Cs2BeSnTe4 (No. 70) by r2SCAN+rVV10 => magnitude of the Be quadrupole coupling constant 0.045 MHz, highest pure quadrupole resonance frequency of beryllium 0.026 MHz, electric field gradient (EFG) Vzz at tin nuclei 1.09 ×10²¹ V/m², ηQ(Sn) 0.47, electric field gradient (EFG) Vzz at tellurium nuclei 46.5 ×10²¹ V/m², ηQ(Te) 0.48
HfAgZn2 (No. 216) by HSE => atomic volume 16.9 Å³/atom
C24H32N8O6S2 (No. 2) by r2SCAN+rVV10 => shortest H–N bond length 1.01 angstrom, shortest C–H bond length 1.08 angstrom, shortest C–N bond length 1.33 angstrom, shortest C–O bond length 1.35 angstrom, C–C nearest-neighbor distance 1.36 angstrom, shortest O–S bond length 1.45 angstrom
Cs2U3ReO12 (No. 166) by r2SCAN+U => splitting between the top valence band and the next same-spin band 0.00 eV
BeZnS2 (I-42d) by MS0 => electron effective mass 0.41 m_0
Li2CaSiTe4 (No. 121) by r2SCAN+rVV10 => total magnetic moment per atom 0.00 μB/atom
Be2GeSiN4 (I-4), holes by HSE06+SOC => maximum power factor per unit relaxation time (PF/τ) at 300 K 27 ×10¹⁰ W/(m K² s), maximum power factor per unit relaxation time (PF/τ) at 600 K 74 ×10¹⁰ W/(m K² s), maximum power factor per unit relaxation time (PF/τ) at 900 K 120 ×10¹⁰ W/(m K² s)
TlSr2OsO6 (No. 1) by r²SCAN => conduction-band density-of-states effective mass 4.2 m_0, effective density of states at the conduction band edge at 300 K 2.1e+20 per cm³, spacing of the two lowest conduction bands in the spin channel of the CBM 0.04 eV, energy separation to the opposite-spin conduction band minimum 0.08 eV, effective hole mass 4.4 m_0, density-of-states mass md* for holes 4.1 m_0
interface of K0.5Ag0.5Ta0.75Nb0.25O3 with Pb0.5Ba0.5TiO3, pseudomorphic on SrTiO3(001) by a dielectric-dependent hybrid+SOC (remark: this method failed a lab check: barrier for electrons) => conduction-band edge of the second layer above that of the first layer 0.037 eV
YbSiO3 (No. 221) by r²SCAN => partial DOS of Yb 5d states at EF per eV and Yb atom 0.002, partial DOS of Yb 4f states at EF per eV and Yb atom 1.05, partial DOS of Si 3p states at EF per eV and Si atom 0.00, partial DOS of O 2p states at EF per eV and O atom 0.004
Ca3Mn2Si3O12 (I41/a), at 300 K by r2SCAN+U => median phonon mean free path for heat conduction 18 nm, κ-weighted median phonon speed 4.0 km s⁻¹, τ_median of heat-conducting phonons 4.2 ps
Th2N2Se (P-3m1) by r²SCAN => bulk modulus B0 123 GPa